Cu3SrLi4F12 in No. 204 by r²SCAN+U → magnetization 0.17 T
Ti2HgPbO6 in No. 137 by r²SCAN+rVV10 → magnetization M 0.00 μB/atom
Ga3P2As in No. 119, -3% biaxial strain in (001), no Poisson relaxation by PBEsol+D3+SOC → calculated energy gap 1.06 eV
Cr2ScTe4(001) in No. 12, 12.2 Å thin film by r2SCAN → magnetization M 1.00 μB/atom
PuLiNa2Cl6 in No. 146 by r²SCAN+U → on-site magnetic moment m_Pu 4.71 μB
Ca3AsN (001) [Pnma] covered by MoSi2 (001) [I4/mmm], lattice match 2 by r²SCAN+rVV10 → shortest interfacial contact distance 2.70 Å, interfacial dipole 2.45 eV
Li2MgFeF6 in P1, 57Fe Mössbauer spectrum by r2SCAN → iron isomer shift referenced to α-Fe foil 1.27 mm/s, QS(Fe) 3.06 mm/s, electric field gradient V_zz at Fe 18.4 ×10²¹ V/m², quadrupole asymmetry parameter for iron 0.01, spin moment projected onto the Fe atomic sphere 3.42 μB
W0.75Mo0.25Te2/GaS vdW heterojunction by r²SCAN+rVV10 → interlayer binding energy 14.5 meV/Å², interlayer distance 3.73 Å, interfacial dipole 0.0265 eV
Y2Ag3Si in Fmmm by r2SCAN → worst-axis resistivity scaling figure of merit ρ_0 × λ 27.0 ×10⁻¹⁶ Ω m²
Ti2Ni-type PdMg2 by r2SCAN → bare conduction-electron plasma energy E_p 4.45 eV, plasmonic quality factor −ε_1/ε_2 at 633 nm 1.2, solar absorptance at zero transmittance 24 %, fraction of daylight transmitted by a 10-nm-thick film 36 %, mean interband ε″ (800–2500 nm) 40
AuSb in Fm-3m by r2SCAN → 5d-projected local density of states at the Fermi level per eV per gold atom 0.13, 5s-projected local density of states at the Fermi level per eV per antimony atom 0.034, 5p-projected local density of states at the Fermi level per eV per antimony atom 0.66
ZnCaOS in No. 186, conduction electrons by r²SCAN+SOC → highest power factor normalised by the relaxation time at 300 K 2.2 ×10¹⁰ W/(m K² s), highest power factor normalised by the relaxation time at 600 K 6.0 ×10¹⁰ W/(m K² s), highest power factor normalised by the relaxation time at 900 K 11 ×10¹⁰ W/(m K² s)